First-principles data

| Crystal | Space group | Case | Method | Result | measured |
|---|---|---|---|---|---|
| monoclinic ordered ZnInAsSe0.5S0.5 | Pm | - | r2SCAN | E_onset (α = 10 μm⁻¹) 2.404 eV; R(589 nm) 28.45 %; index of refraction n for 589 nm light 3.265; k (589 nm) 0.252; index of refraction n for 193 nm light 1.723; k (193 nm) 2.188 | - |
| monoclinic AgO8S2Sc | C2/m | - | TPSS | E_onset (α = 10 μm⁻¹) 5.071 eV; R(589 nm) 8.036 %; index of refraction n for 589 nm light 1.791; k (589 nm) 0.000; index of refraction n for 193 nm light 1.820; k (193 nm) 0.267 | - |
| monoclinic ordered In0.5Al0.5Cl3 | C2 | - | PBEsol+D3(BJ) | E_onset (α = 10 μm⁻¹) 4.191 eV; R(589 nm) 11.69 %; index of refraction n for 589 nm light 2.039; k (589 nm) 0.000; index of refraction n for 193 nm light 2.419; k (193 nm) 0.432 | - |
| hexagonal calcium arsenide | P63/mmc | - | r2SCAN | E_onset (α = 10 μm⁻¹) 2.496 eV; R(589 nm) 25.72 %; index of refraction n for 589 nm light 3.046; k (589 nm) 0.177; index of refraction n for 193 nm light 1.348; k (193 nm) 1.596 | - |
| tetragonal AsBiCa2OSr2 | I4mm | - | r2SCAN | E_onset (α = 10 μm⁻¹) 2.368 eV; R(589 nm) 28.29 %; index of refraction n for 589 nm light 3.256; index of refraction n for 193 nm light 1.266; k (193 nm) 1.818 | - |
| moissanite-6H (silicon carbide) | - | +2.25% shear strain between [1-100] and [11-20] | PBEsol | E_onset (α = 10 μm⁻¹) 4.435 eV; R(589 nm) 22.97 %; index of refraction n for 589 nm light 2.841; k (589 nm) 0.000; index of refraction n for 193 nm light 3.848; k (193 nm) 1.990 | unstrained SiC (α, 6H, P63mc): refractive index = 2.67 |
| Ga4AlP5 | I-4m2 | at 4.5 GPa | PBEsol | E_onset (α = 10 μm⁻¹) 2.906 eV; R(589 nm) 32.50 %; index of refraction n for 589 nm light 3.652; k (589 nm) 0.024; k (193 nm) 2.970 | - |
| Cd2HfTiO6 | R3 | - | r2SCAN | E_onset (α = 10 μm⁻¹) 3.959 eV; R(589 nm) 14.91 %; index of refraction n for 589 nm light 2.258; k (589 nm) 0.000; index of refraction n for 193 nm light 2.430; k (193 nm) 0.994 | - |
| tetragonal GaNaTe2 | P-4m2 | -0.5% biaxial strain in the (001) plane | HSE06 | E_onset (α = 10 μm⁻¹) 3.047 eV; R(589 nm) 20.45 %; index of refraction n for 589 nm light 2.639; k (589 nm) 0.165; index of refraction n for 193 nm light 2.137; k (193 nm) 1.957 | - |
| BaHgO2 | R-3m | - | r2SCAN | E_onset (α = 10 μm⁻¹) 3.529 eV; R(589 nm) 11.69 %; index of refraction n for 589 nm light 2.039; k (589 nm) 0.000; index of refraction n for 193 nm light 2.102; k (193 nm) 1.581 | - |
| tetragonal germanium diselenide | P41212 | +4.5% shear strain between [100] and [001] | LDA | E_onset (α = 10 μm⁻¹) 1.536 eV; R(589 nm) 41.53 %; index of refraction n for 589 nm light 3.717; k (589 nm) 1.783; index of refraction n for 193 nm light 1.772; k (193 nm) 2.087 | unstrained GeSe2 (phase not stated): refractive index = 2.83 (at 589 nm, middle principal value) |